Computed values

CuIn3La [No. 107] / HSEsol / computed band gap 0.00 eV
silver(100) (Fm-3m) contact on CZTSe(100) (I-4) / r2SCAN+rVV10 with HSE06 band edges (remark: this method failed a lab check: a barrier's change between two metals on one substrate) / Schottky barrier height for electrons 0.0772 eV / Schottky barrier height for holes 0.686 eV
AgAl3Sr [No. 63] / r2SCAN / G-modulus 20.8 GPa / Young's modulus of elasticity 56.3 GPa / transverse contraction ratio 0.35 / D_calc 4.22 g cm⁻³ / bulk modulus under hydrostatic loading 63.6 GPa / universal anisotropy factor A_U 14
anti-CdCl2-type Cs2O, +1.5% biaxial strain parallel to (0001) / r2SCAN+D3(BJ) (remark: without LO-TO splitting) / highest optical phonon frequency at Γ 268 1/cm
CaHLi2P [No. 63] / PBEsol / average electron effective mass 0.99 mₑ
Cu3(CO3)2(OH)2 [No. 14], T/K = 300 / r2SCAN / C_V/V 2.44 MJ/(m³ K)
tantalum disilicide (0001) (P6422)/Pt6Si5(001) (P21/m) / r2SCAN+rVV10 / ideal work of separation (W_sep) 3.47 J m-2 / smallest cross-interface atomic separation 2.37 angstrom / contact potential difference Φ(TaSi2) − Φ(Pt6Si5) -1.04 eV
Mn2GaCr3O8 [R-3m] / r2SCAN + SOC / μ_orb of Cr (spins ∥ c) -0.025 Bohr magnetons / Cr orbital magnetic moment (spin quantization axis along a) -0.024 Bohr magnetons
Ba2KNpS5 [No. 71] / r2SCAN+rVV10 / nearest-neighbour bond length d(Np–S) 2.56 angstrom / nearest-neighbour bond length d(Ba–S) 3.08 angstrom / nearest-neighbour bond length d(K–S) 3.72 angstrom
CoMn2NbO6 [P1] / r2SCAN / E_form -2.15 eV atom⁻¹
CuSbYb [No. 194] / r2SCAN + SOC (remark: The undoped crystal's own electrons and holes change the coefficient by 10 μV/K or more up to 10²¹ per cm³ at 300 K, up to 10²¹ at 600 K and up to 10²¹ at 900 K, and the second set's often at heavier doping and lower temperature too. Those values, of which some even have their sign reversed, hang on the overlap, and on giving electrons and holes the same relaxation time. r2SCAN can close a real gap) / a-axis Seebeck coefficient α_a (undoped, T = 300 K) -56 μV/K / a-axis Seebeck coefficient α_a (undoped, T = 600 K) -67 μV/K / a-axis Seebeck coefficient α_a (undoped, T = 900 K) -71 μV/K / thermoelectric power of the undoped crystal parallel to the c axis at 300 K -13 μV/K / thermoelectric power of the undoped crystal parallel to the c axis at 600 K -104 μV/K / thermoelectric power of the undoped crystal parallel to the c axis at 900 K -142 μV/K
SiTa [No. 141] / r2SCAN / average DOS within approximately ±0.2 eV of the Fermi level 0.601 states/eV per atom / average v_F 5.404 10⁵ m/s / ħω_p (directional average) 6.369 eV / ω_p (basal plane) 6.427 eV / free-carrier plasma energy in the c direction 6.251 eV / (ρλ)_avg over directions 8.254 10⁻¹⁶ Ω m²
CuGeSe7Tb3 [No. 173] / r2SCAN / average electron effective mass 0.54 mₑ
Ga2Mo3N6 [No. 193] / r2SCAN / magnetization M 0.00 Bohr magnetons per atom
MgO12Pu3Rb2 [No. 2] / r2SCAN+U / total m_s (with SOC) 1.87 μB per formula unit
Ba(OH)Cl·4H2O [No. 2] / r2SCAN+rVV10 / average QTAIM charge of Ba 1.69 e / average QTAIM charge of O -1.28 e / average QTAIM charge of H 0.61 e / average QTAIM charge of Cl -0.78 e
AuCe2S4 [No. 12] / r2SCAN+rVV10 / Fermi-level DOS including spin-orbit effects 1.08 per eV per atom
Al6Au2Pt [No. 71] / r2SCAN / C44 51.4 GPa / C55 31.2 GPa / C66 52.9 GPa
DyIO [No. 129] / r2SCAN+rVV10 / average electron effective mass 1.70 mₑ
In2PdTi3 [No. 123] / r2SCAN / resistivity × MFP, worst axis 75.8 ×10⁻¹⁶ Ω m²
α-F2Sn [No. 15] / r2SCAN shifted to the HSE06 gap / direct absorption onset at α = 1 μm⁻¹ 4.35 eV / computed offset of the absorption onset above the band gap 0.41 eV / direct absorption onset at α = 10 μm⁻¹ 4.47 eV / α_direct at λ = 589 nm 0.00 per μm / ideal solar cell efficiency for a 0.5 μm thick absorber with direct absorption only 0.0 %
NiP [No. 36], Ni 2p, reference: NiAl, in space group 221 / r2SCAN / XPS binding energy referenced to E_F 853.30 eV / core-level shift 0.50 eV / initial-state core-level shift 0.65 eV / relaxation contribution to the binding energy shift -0.14 eV
CIr2NV4 [No. 164] / r2SCAN / 2p orbital population per N atom (occupied states) 4.1 / centroid of the occupied N 2p PDOS (E_F = 0) -6.87 eV
BLaPd4 [No. 191] / r2SCAN / V/N 16.6 A^3/atom
Zr2Sb [I4/mmm] / r2SCAN / plasma frequency 3.7 eV / rms Fermi velocity 0.45 ×10⁶ m/s / total density of states at E_F (spin up + spin down) 0.59 per eV per atom / λ_tr 0.44 / median phonon energy weighted by α_tr²F(ω)/ω 16 meV / energy below which phonons contribute half of the electrical resistivity at 77 K 12 meV
aragonite (CCaO3), oxygen vacancy, 8d: 0.09, 0.03, 0.82 / r2SCAN with HSE06 band edges / number of unpaired electrons in the +2 charge state 0.00 / number of unpaired electrons in the +1 charge state 1 / number of unpaired electrons in the 0 charge state 0.00 / number of unpaired electrons in the -1 charge state 1 / number of unpaired electrons in the -2 charge state 0.00
InMgSc [No. 189] / r2SCAN / average QTAIM charge of Sc 1.42 e / average QTAIM charge of Mg 1.41 e / average QTAIM charge of In -2.83 e
In4Pd2Tm5 [No. 55] / r2SCAN / PDOS(E_F) of thulium 5d orbitals per eV per atom of Tm 0.69 / PDOS(E_F) of palladium 4d orbitals per eV per atom of Pd 0.11 / PDOS(E_F) of indium 5s orbitals per eV per atom of In 0.032 / PDOS(E_F) of indium 5p orbitals per eV per atom of In 0.35
Pd2PtYb [No. 123], -0.8% biaxial strain parallel to (001) / HSE06 (remark: doubtful: the average over energy may be far from the value at the Fermi level itself, and can even change the other way) / average DOS within approximately ±0.2 eV of the Fermi level 1.078 states/eV per atom
Al2CdO4 [No. 160] / WC (remark: doubtful: it includes the strain energy of another functional's geometry) / E_form -2.50 eV atom⁻¹; vs experiment: Al2CdO4 (phase not stated): formation enthalpy -1919 kJ/mol, or -2.8413 eV/atom (298 K)
C10H16B2N2O2 [C2/c] / r2SCAN+rVV10 / m_h at 6° to [001] 3.9 mₑ / hole eff. mass (6° from bc-plane normal) 15 mₑ / hole eff. mass (b direction) 17 mₑ
EuMo6S8 [No. 148] / r2SCAN / PDOS(E_F) of europium 5d orbitals per eV per atom of Eu 0.13 / PDOS(E_F) of europium 4f orbitals per eV per atom of Eu 3.08 / PDOS(E_F) of molybdenum 4d orbitals per eV per atom of Mo 0.85 / PDOS(E_F) of sulfur 3p orbitals per eV per atom of S 0.27